DFT results

Compound, Space group, Functional, Result
RuCo2IrRh2Al6, Pmm2, PET-OMat-S (machine-learned potential), unit cell volume 155.3 Å³; number of atoms in the cell 12
CaBe5P4, P-3m1, HSE06, volume of the unit cell (10 atoms) 139.8 Å³
Sc2MgCu3, P-3m1, r2SCAN, unit-cell volume 196.2 Å³; number of atoms in the cell 12
Cd2Zn4Se3S3, P1, PET-OMAD-S (machine-learned potential), unit cell volume 268.8 Å³; number of atoms in the cell 12
NbMn, Pm-3m, r2SCAN, cell volume V (2 atoms) 28.40 Å³; volume per atom 14.20 Å³
hexagonal lithium manganese borate, -, r²SCAN+U, unit cell volume (18 atoms) 181.1 Å³; volume per atom 10.06 Å³
CoPtTeO6, P42nm, r²SCAN+U, volume of the conventional unit cell (Z = 2) 197.1 Å³
LaZn3, Pmmn, r²SCAN+SOC, volume of the unit cell 166.0 Å³; number of atoms in the cell 8; volume per atom 20.76 Å³
In6NP4As, P3m1, rev-vdW-DF2, volume of the conventional unit cell (Z = 1) 296.9 Å³
Rh32Be15Si17, Im-3m, r2SCAN, unit cell volume 1486 Å³; number of atoms in the cell 128
CdSbP, C2, PET-OMAD-S (machine-learned potential), volume of the unit cell 309.7 Å³; number of atoms in the cell 12
dolomite CaMg(CO3)2, R-3, RPBE, "unit cell volume (hexagonal axes, Z = 3) 346.5 Å³"
Mg3Cd2HgSe6, P3m1, PBEsol, unit cell volume 327.8 Å³; number of formula units Z 1
H4SnNCl3, R3, r²SCAN+D3(BJ), unit cell volume (hexagonal axes) 536.3 Å³; number of formula units Z 3; volume per atom 19.86 Å³
GeCl2, P-3m1, r²SCAN+rVV10, unit-cell volume (Z = 3) 228.2 Å³; volume per atom 25.36 Å³
In3AlNAs3, Cm, r2SCAN, unit cell volume 372.3 Å³; number of atoms in the cell 16